Q: What does r2SCAN+U+rVV10 give for VNiBr6 in P-31m?
A: The magnetisation μ0M is 0.16 T.

Q: What does r2SCAN meta-GGA give for GaAu3Pd12 in P4/mmm?
A: The magnetisation μ0M is 0.029 T and the P(EF) is -10 %.

Task: estimate the r2SCAN meta-GGA result for Sc6CuP2 in P-62m.
Answer: magnetisation μ0M 0.37 T and P(EF) 57 %

Q: What does r2SCAN+U give for EuCo2As2O8 in R-3?
A: The magnetisation μ0M is 0.073 T and the P(EF) is 91 %.